First-principles data

At the DFT-r2SCAN level, NaOsO3 in R3 shows a volume of 17.1 Å3/atom.
At the r2SCAN+rVV10 with HSE06 band edges level, P4/mmm CoPt(001) on Fm$\bar{3}$m MnS(100) (remark: this method failed a lab check: a barrier's change between two metals on one substrate) shows a Schottky barrier Φ$_{n}$ of 0.833 eV and a Schottky barrier Φ$_{p}$ of 1.99 eV.
According to r2SCAN+rVV10, Bi$_{4}$GeTe$_{7}$ in P$\bar{3}$m1, #164 has a modulus of rigidity (G) of 21 GPa and a Young's modulus E of 51 GPa.
At the r2SCAN+rVV10 level, Au$_{2}$Sn$_{2}$O$_{3}$ in P4/nmm, #129 shows a theoretical density of 11.52 g/cm^3, an energy relative to competing phases of 251 meV atom⁻¹, an atomization energy per atom of 4.33 eV/atom and a density of states at the Fermi level of 0.17 per eV per atom.
At the DFT-HSE06 level, Cl incorporated on the O sublattice adjacent to Zn incorporated on the Cu sublattice (Cl$_{O}$–Zn$_{Cu}$) in Cu$_{2}$O in Pn$\bar{3}$m, #224 (remark: the host may rearrange around Cl_O–Zn_Cu(-2); the host may rearrange around Cl_O(-1)) shows a pair binding energy (n-type limit, E$_{F}$ = E$_{c}$, energy cost of separating the pair) of 0.90 eV.
At the DFT-r2SCAN level, hexagonal ZnS (at 600 K) shows a frequency at which the normalised accumulated lattice thermal conductivity reaches 50% of 52 cm-1 and a frequency at which the normalised accumulated lattice thermal conductivity reaches 90% of 111 cm-1.
According to DFT-HSE06, NaHg2O2I in P6222 has an optical dielectric constant of 4.56, a real part of the refractive index of 2.14, a Δn of 0.201, a reflectivity below the band gap of 0.131 and an α$_{el}$ of 16.9 Å³ per formula unit.
According to r2SCAN+U+rVV10, Cs2AgFeBr6 in Fm-3m has an E$_{f}$ of -1.24 eV/atom.
According to r2SCAN shifted to the HSE06 gap with spin–orbit coupling, PbB$_{4}$O$_{7}$ in Pmn2$_{1}$, #31 has a refractive index n$_{a}$ at 589 nm of 1.94, a refractive index along the b axis at 589 nm of 1.95 and an index of refraction along c at a wavelength of 589 nm of 1.94. In experiments on it, the refractive index is 1.935 (at 589 nm, higher of two listed indices) and the refractive index is 1.915 (at 589 nm, lower of two listed indices).
At the DFT-r2SCAN level, MnGa$_{2}$Se$_{4}$ in I$\bar{4}$2m, #121 shows a B/G of 1.97, a longitudinal wave velocity of 3.79 km s⁻¹, a speed of sound (transverse waves) of 2.08 km s⁻¹, an average sound velocity of 2.32 km s⁻¹, a Debye temperature θ$_{D}$ of 237 K and an amorphous limit of the lattice thermal conductivity of 0.52 W/m·K.
According to r2SCAN+SOC, TiTa$_{2}$CN$_{2}$ in P$\bar{3}$m1, #164 has a D(E) averaged from about 0.2 eV below to about 0.2 eV above E$_{F}$ of 0.426 states/eV per atom.
At the DFT-r2SCAN level, GaSi$_{3}$ in Pmma, #51 shows a volume of 19.6 Å3/atom.
At the DFT (LDA) level, Ba$_{4}$MgTe$_{5}$ in R$\bar{3}$m, #166 (remark: doubtful: it includes the strain energy of another functional's geometry) shows an E$_{f}$ of -1.62 eV/atom.
According to MACE-MPA-0 (machine-learned potential), Sn incorporated on the Ti sublattice (Sn$_{Ti}$) in ZrTi$_{2}$N in Cmmm, #65 (1 in 18) has a substitution energy E$_{sub}$ of 1.54 eV.
According to RPA+ on HSE06's orbitals, the O Frenkel defect in fluorite-type ThO$_{2}$ (remark: not checked against measurements) has an energy of formation as dissociated, fully charged defects of 5.03 eV.
At the r2SCAN+U level, MnFeO$_{2}$ in I$\bar{4}$2d, #122 shows a bulk elastic modulus of 122 GPa.